Compound; Symmetry; Method; Result
SrPbTe2; P4/mmm; B3PW91; "volume of the unit cell 145.6 Å³; number of formula units Z 1"
MgB2SnO6; R-3; LDA; "volume of the unit cell (hexagonal axes, 30 atoms) 281.4 Å³; volume per atom 9.379 Å³"
NaTcPO5; P321, no. 150; HSE06; "cell volume V 209.8 Å³; number of formula units Z 2"
NbRuRhAl; P4mm, no. 99; PBE; cell volume V (Z = 1) 59.17 Å³
Te2Cl; C2/m, no. 12; r2SCAN+rVV10; "cell volume V 381.2 Å³; number of atoms in the cell 12"
FeMn3B2; Fmm2, no. 42; rMS-RPBEl; "unit cell volume 204.7 Å³; number of atoms in the cell 24; volume per atom 8.530 Å³"
CaGdTiTaO7; Imma, no. 74; r2SCAN; "unit-cell volume 546.0 Å³; number of formula units Z 4"
AgGe2P3; Cm, no. 8; vdW-DF2; "conventional cell volume 284.8 Å³; number of formula units Z 2"
Ca2LaCu; P4mm, no. 99; PBEsol; "cell volume V (Z = 1) 122.0 Å³; volume per atom 30.49 Å³"
GeSi4C5; I-4; PET-OMAD-S+D3(BJ) (machine-learned potential); "unit cell volume 209.0 Å³; number of atoms in the cell 20"
CsTl3Se2; C2/m, no. 12; r2SCAN; cell volume (24 atoms) 875.3 Å³
TaP; I41md; LDA; "unit cell volume 121.4 Å³; number of atoms in the cell 8; volume per atom 15.17 Å³"
LaYCuZn; F-43m, no. 216; MS2; "unit-cell volume 371.0 Å³; number of formula units Z 4"
Ti2SiF2; P-3m1; rev-vdW-DF2; volume of the conventional unit cell (Z = 1) 64.28 Å³
Ta2HfNbCo6Ga2; P3m1; MACE-MPA-0 (machine-learned potential); volume of the conventional unit cell (12 atoms) 161.5 Å³
SnGeO4; P2_1/c, no. 14; SOGGA; "volume of the conventional unit cell (12 atoms) 118.1 Å³; volume per atom 9.840 Å³"
La3N2; R-3m, no. 166; HSE06+D3(BJ); "cell volume (hexagonal axes) 324.4 Å³; number of atoms in the cell 15"
Ni7Sn; P-6m2, no. 187; r2SCAN; "unit cell volume 93.04 Å³; number of atoms in the cell 8; volume per atom 11.63 Å³"
Ga2Al2N3P; R3m; r2SCAN; cell volume (hexagonal axes, 24 atoms) 308.1 Å³
BaBe2N2; I4/mcm, no. 140; r2SCAN; "unit cell volume 268.8 Å³; number of formula units Z 4; volume per atom 13.44 Å³"
TmPt3; Pm-3m; PBE; "unit cell volume 68.36 Å³; number of formula units Z 1"
LuAu2ScSe2S2; Pmc21; r2SCANh; "cell volume V 369.0 Å³; number of atoms in the cell 16; volume per atom 23.06 Å³"
MnNiF4; Cmmm, no. 65; MACE-MPA-0 (machine-learned potential); "conventional cell volume 153.8 Å³; number of atoms in the cell 12"
PdTa2O6; P4_2/mnm, no. 136; r2SCAN; cell volume V (18 atoms) 217.4 Å³
CsRb4Br5; I4/mmm, no. 139; r2SCAN; "conventional cell volume 863.8 Å³; number of formula units Z 2"
In2PAs; P-4m2, no. 115; PET-OMAD-S+D3(BJ) (machine-learned potential); conventional cell volume (4 atoms) 104.0 Å³
Tl2SCl6; Fm-3m; PBEsol; conventional cell volume (Z = 4) 889.7 Å³
Hf2Pt2ZnHg; C2/m; SevenNet-l3i5 (machine-learned potential); "unit cell volume 218.9 Å³; number of formula units Z 2; volume per atom 18.24 Å³"
ReTe2; Pa-3, no. 205; AM05; "unit cell volume (12 atoms) 270.3 Å³; volume per atom 22.52 Å³"
TlBa2TaO6; Fm-3m, no. 225; r2SCAN+rVV10; "unit cell volume 593.2 Å³; number of formula units Z 4; volume per atom 14.83 Å³"
AgMnP; P-62m, no. 189; MACE-MPA-0 (machine-learned potential); cell volume V (Z = 3) 148.0 Å³
MgGaAlTe2Se2; C2, no. 5; r2SCAN+rVV10; "unit-cell volume 400.8 Å³; number of formula units Z 2"